First-principles data

When ZnPo (F-43m) is calculated with DFT (r2SCAN), the unit cell volume is 253.2 Å³ and the number of formula units Z is 4.